Simulation summary

Crystal & Symmetry & Functional & Single-crystal elastic constant C44 [GPa] & Single-crystal elastic constant C55 [GPa] & Single-crystal elastic constant C66 [GPa] \\
\hline
orthorhombic Ca3MoN4 & Pmn2_1 & r²SCAN & 58.7 & 62.3 & 12.9 \\